compound & space group & system & method & remark & result & expt. \\
\hline
fcc copper & - & +0.75% biaxial strain parallel to (001) & DFT-PBEsol & - & mass per unit volume 9.304 g/cm^3; average nearest-neighbor distance 2.514 Å; minimum first-shell distance around Cu 2.514 Å; maximum first-shell Cu–neighbour separation r$_{max}$ 2.538 Å; strain perpendicular to the (001) plane -1.173 % & unstrained Cu (fcc, Fm-3m): density 8.93 g/cm³ \\
orthorhombic thorium oxyfluoride (ThOF$_{2}$) & Pnma & - & DFT-r2SCAN & - & mass per unit volume 8.49 g/cm^3; formation energy with respect to competing phases 53 meV per atom; crystal binding energy relative to isolated atoms 6.94 eV/atom & ThOF2 (phase not stated): density 9.1 g/cm³ \\
cubic HfMn$_{2}$Au & Fm$\bar{3}$m & - & DFT-r2SCAN & - & atomic volume 16.4 Å³/atom & - \\
orthorhombic Y$_{2}$GaGe$_{2}$ & Immm & - & DFT-r2SCAN & - & mass per unit volume 6.06 g/cm^3; formation energy with respect to competing phases 36 meV per atom; crystal binding energy relative to isolated atoms 4.57 eV/atom; DOS(E$_{F}$) 0.44 per eV per atom & - \\
rhombohedral ordered GeS$_{0.5}$Te$_{0.5}$ & R3m & -0.5% biaxial strain parallel to (0001) & rev-vdW-DF2 & - & atomic volume 23.7 Å³/atom & - \\
c-silicon & - & - & GW (G0W0 from r²SCAN) & - & calculated energy gap 1.33 eV & band gap 1.12 eV (adamantine, 300 K) \\
U2O3Cl4 & C2/m & - & r²SCAN+rVV10 & - & formation energy with respect to competing phases -21 meV per atom & - \\
hexagonal Sr$_{3}$CoN$_{3}$ & P6$_{3}$/m & - & DFT-PBEsol & the magnetic order is undecided & magnetization M 0.19 Bohr magnetons per atom & - \\